Computed values

We ran PBE on Ni2Ga (space group P63/mmc) and found that its cell volume V is 71.52 Å³ and its number of formula units Z is 2.